First-principles data

MgFe6Sn6 in Immm | DFT-r2SCAN | cell volume: 448.5 Å³ | number of formula units Z: 2
calcium chromium oxide Ca₂Cr₂O₅ in No. 123 | MACE-MPA-0 (machine-learned potential) (remark: not the ground state) | unit cell volume: 111.8 Å³ | number of formula units Z: 1